DFT results

formula & space group & theory & result \\
\hline
half-Heusler BiLaPt & - & SevenNet-0+D3(BJ) (machine-learned potential) & volume of the unit cell 325.9 Å³; number of atoms in the cell 12 \\
beta-Ti & - & DFT-PBE & volume of the unit cell (2 atoms) 34.49 Å³; volume per atom 17.24 Å³ \\
CsCl-type CsAu & Pm-3m & DFT (r2SCAN) & volume of the unit cell (Z = 1) 78.04 Å³ \\
LiAlTe2 & I-42d & rSCAN & volume of the unit cell (16 atoms) 482.5 Å³ \\
orthorhombic Cd$_4$HgTe$_5$ & Imm2, no. 44 & Stillinger-Weber (force field) & volume of the unit cell 678.5 Å³; number of formula units Z 2; volume per atom 33.92 Å³ \\
tetragonal BaCa$_2$H$_{14}$Ti$_2$ & I4/mmm, no. 139 & DFT (r2SCAN) & volume of the unit cell (Z = 2) 367.8 Å³; volume per atom 9.680 Å³ \\
Heusler GeMnPd$_2$ & Fm-3m, no. 225 & DFT-PBEsol & volume of the unit cell 229.2 Å³; number of formula units Z 4; volume per atom 14.33 Å³ \\
tetragonal CoCuP & P4/nmm, no. 129 & hybrid DFT (HSE06) & volume of the unit cell 72.19 Å³; number of atoms in the cell 6; volume per atom 12.03 Å³ \\
tetragonal AuPt$_3$Sn$_4$Y$_2$ & P-4m2, no. 115 & DFT (r2SCAN) & volume of the unit cell 220.6 Å³; number of atoms in the cell 10 \\
HfZrN2 & Pmma & PET-MAD-S 1.6 (machine-learned potential) & volume of the unit cell 94.23 Å³; number of atoms in the cell 8; volume per atom 11.78 Å³ \\
tetragonal AlHPd$_3$ & P4/mbm, no. 127 & DFT (r2SCAN) & volume of the unit cell (Z = 2) 121.5 Å³ \\
orthorhombic CsNiP & Cmcm, no. 63 & r2SCAN+rVV10 & volume of the unit cell 355.1 Å³; number of atoms in the cell 12 \\